Within r²SCAN, tetragonal F4 Hg1 Rb1 [No. 88] is found to have a formation enthalpy of -1.9 eV/atom.
tetragonal Ge1 Nd1 Ti1 [No. 129] was studied in r²SCAN, where its formation enthalpy equals -0.8 eV/atom.
Within GGA-PBE, hexagonal C1 N4 Si2 W2 [No. 194] is found to have a formation enthalpy of -0.7 eV/atom.
orthorhombic Cl1 Co2 N1 [No. 33] was studied in r2SCAN+rVV10, where its formation enthalpy equals -0.2 eV/atom.
Rh2IrPt4Cu2 [I4mm] was studied in r2SCAN+rVV10, where its formation enthalpy equals -0.1 eV/atom.
cubic La1 Mg2 Sr1 [No. 225] was studied in GGA-PBE, where its formation enthalpy equals -0.1 eV/atom.
tetragonal La1 P1 Pt1 [No. 109] was studied in r²SCAN, where its formation enthalpy equals -1.5 eV/atom.
Within r2SCAN+U, monoclinic Fe1 K1 Mn1 O4 [No. 7] is found to have a formation enthalpy of -1.9 eV/atom.
rhombohedral C1 Hf3 N3 Zr1 [No. 160] was studied in GGA-PBE, where its formation enthalpy equals -1.5 eV/atom.
PrPdCdZn3 [R3m] was studied in r²SCAN, where its formation enthalpy equals -0.4 eV/atom.
Within r2SCAN+rVV10, monoclinic I1 La2 Os2 [No. 12] is found to have a formation enthalpy of -0.7 eV/atom.
Sr2Ag9Ga8 [R-3m] was studied in r²SCAN, where its formation enthalpy equals -0.2 eV/atom.